First-principles data

Formula & Symmetry & System & Method & Remark & Formation enthalpy [eV] \\
\hline
Sr2Au6Zn3 & R-3c & neutral Zn vacancy, Zn-rich & r2SCAN & - & 0.98 \\
Pb3Sn2S3Se2 & Cm & neutral S-on-Se antisite (next to 3 Pb and 3 Sn), 30-atom cell, from the pure elements & r2SCAN+SOC & doubtful: it includes the strain energy of another functional's geometry & 0.04 \\
Hf$_2$ZrAgN & #123 & V$_\text{Ag}$[0], 30-atom cell, from the pure elements & r2SCAN & - & 2.90 \\
iron phosphate & #63 & V$_\text{P}$[0], P-rich & r2SCAN+U & - & 11.76 \\
NbPtSi & #62 & V$_\text{Nb}$[0], Nb-rich & r2SCAN & - & 1.76 \\
Hf$_3$NbO & #221 & V$_\text{O}$[0], O-rich & r2SCAN & - & 6.07 \\
scandium dodecaboride & #225 & V$_\text{Sc}$[0], Sc-rich & r2SCAN & - & 5.12 \\
ErCoC2 & Amm2 & neutral Co vacancy, Co-rich & r2SCAN & - & 1.40 \\
BaZn$_2$AlGe & #107 & V$_\text{Ge}$[0], 25-atom cell, from the pure elements & BEEF-vdW & doubtful: it includes the strain energy of another functional's geometry & 1.77 \\
Ba$_2$AlSn$_2$ & #12 & V$_\text{Sn}$[0], site 4i at 0.35 0 0.36, Sn-rich & r2SCAN & - & 1.41 \\
K$_2$NaBi & #194 & V$_\text{K}$[0], 32-atom cell, from the pure elements & PET-OMat-S (machine-learned potential) & - & 0.83 \\
W$_5$N$_6$ & #193 & V$_\text{N}$[0], N-rich & r2SCAN & - & 3.09 \\
ordered NiGe$_{0.75}$Si$_{0.25}$ & #11 & V$_\text{Si}$[0], Si-rich & r2SCAN & - & 1.91 \\
antiperovskite Sc3InC & Pm-3m & neutral Sc vacancy, Sc-rich & r2SCAN & - & 4.52 \\
Cd$_3$STe$_2$ & #156 & V$_\text{Te}$[0] (site 4 of 4), 48-atom cell, from the pure elements & HSE06 & doubtful: it includes the strain energy of another functional's geometry & 2.94 \\
WPd$_{12}$Sn$_3$ & #123 & V$_\text{Pd}$[0] (site 3 of 5), 32-atom cell, from the pure elements & r2SCAN & - & 1.29 \\